First-principles data

formula; space group; theory; remark; result
HfTe2; P-3m1; vdW-DF3-opt2; -; total spin moment 0.00 μB per formula unit
LiGeS2; P-1; hybrid DFT (HSE06); -; net moment per formula unit 0.00 μB
CsS3; P-1; r2SCAN+rVV10; -; magnetic moment 0.00 μB/formula unit
KMnP; P4/nmm; DFT-PBE; not the ground state; total spin moment 1.7 μB/formula unit